Calculated properties

Crystal	Symmetry	Functional	Result
monoclinic V6C5	C2/m, no. 12	r2SCAN	mean Bader basin volume (V) 8.7 Å³; mean Bader basin volume (C) 10.8 Å³
Fe7MnCa2Sr6O24	Cmm2, no. 35	r2SCAN+U	mean Bader basin volume (Sr) 14.9 Å³; mean Bader basin volume (Ca) 11.9 Å³; mean Bader basin volume (Mn) 6.6 Å³; mean Bader basin volume (Fe) 6.6 Å³; mean Bader basin volume (O) 11.8 Å³